According to r2SCAN meta-GGA, Fe3 Mo6 N2 Pt1 [P2_1, no. 4] has an electrons per atom (filled shells, Mo 4d) of 5.1, a band centre from the Fermi level (filled shells, Mo 4d) of -3.07 eV, an electrons per atom (filled shells, Fe 3d) of 6.6, a band centre from the Fermi level (filled shells, Fe 3d) of -2.93 eV, an electrons per atom (filled shells, Pt 5d) of 8.8 and a band centre from the Fermi level (filled shells, Pt 5d) of -4.37 eV.
At the r2SCAN with HSE06 band edges level, a N-on-O substitution in LiNbO3-type zinc metastannate [R3c, no. 161] shows a unpaired electrons (charge +1) of 2, a unpaired electrons (charge 0) of 1 and a unpaired electrons (charge -1) of 0.00.